* As<sub>3</sub>La<sub>4</sub>S (space group No. 65): r2SCAN+rVV10 volume of the unit cell 454.2 Å³, number of atoms in the cell 16
* NbVNi<sub>6</sub> intermetallic (space group No. 187): MACE-MPA-0 (machine-learned potential) unit-cell volume 95.27 Å³, number of atoms in the cell 8
* manganese arsenide (Mn<sub>7</sub>As<sub>3</sub>) (space group No. 186): r2SCAN+rVV10 cell volume (Z = 2) 318.6 Å³, volume per atom 15.93 Å³
* Rb2V2O3S2 (space group C2/m): r2SCAN+rVV10 unit cell volume (Z = 2) 343.4 Å³
* Sr2Hg4AlInSi2 (space group C2): DFT (PBEsol) cell volume (20 atoms) 465.7 Å³
* Ba<sub>3</sub>Zn<sub>4</sub> intermetallic (space group No. 71): r2SCAN meta-GGA unit cell volume 462.3 Å³, number of formula units Z 2, volume per atom 33.02 Å³
* AuClSe (space group No. 2): DFT-LDA conventional cell volume 144.4 Å³, number of atoms in the cell 6
* thallium gold oxide (Tl<sub>3</sub>AuO<sub>6</sub>) (space group No. 2): r2SCANh unit cell volume (10 atoms) 135.0 Å³
* Ti<sub>2</sub>ReNi<sub>2</sub>Ga intermetallic (space group No. 63): r2SCAN meta-GGA unit cell volume (24 atoms) 332.6 Å³, volume per atom 13.86 Å³
* anti-Ruddlesden–Popper Bi<sub>2</sub>Ca<sub>4</sub>O: DFT (PBEsol) unit cell volume (Z = 2) 361.3 Å³, volume per atom 25.80 Å³
* La<sub>3</sub>N<sub>2</sub>S (space group No. 164): DFT (PBEsol) unit cell volume 120.4 Å³, number of formula units Z 1, volume per atom 20.07 Å³
* Ti<sub>2</sub>WAl intermetallic (space group No. 123): r2SCAN+rVV10 unit cell volume (Z = 1) 63.96 Å³
* ZnSiP2 (space group P3m1): PET-OMat-S (machine-learned potential) volume of the conventional unit cell (Z = 1) 78.30 Å³
* Cd<sub>3</sub>Mg<sub>3</sub>S<sub>5</sub>Se (space group No. 156): SevenNet-l3i5 (machine-learned potential) volume of the unit cell (Z = 1) 303.5 Å³
* tantalum aluminum carbide (Ta<sub>5</sub>AlC<sub>6</sub>) (space group No. 47): PET-MAD-S 1.6 (machine-learned potential) conventional cell volume (12 atoms) 130.4 Å³, volume per atom 10.87 Å³
* H<sub>2</sub>MgO<sub>4</sub>Pt (space group No. 6): HSE06+D3 unit cell volume 65.84 Å³, number of atoms in the cell 8